Simulation summary

r2SCAN+rVV10 gives Sr3AsClBr2 (P4/mmm) (remark: doubtful: it includes the strain energy of another functional's geometry) a formation energy of -2.3 eV/atom.
WC predicts that In3Al3PN5 (P3m1) (remark: doubtful: it includes the strain energy of another functional's geometry) has a formation energy of -0.6 eV/atom.
DFT (r2SCAN) gives ZrTiCu2Sn4 (P4mm) a formation energy of -0.2 eV/atom.
DFT (r2SCAN) predicts that Pr3TaO7 (Cmcm) has a formation energy of -3.5 eV/atom.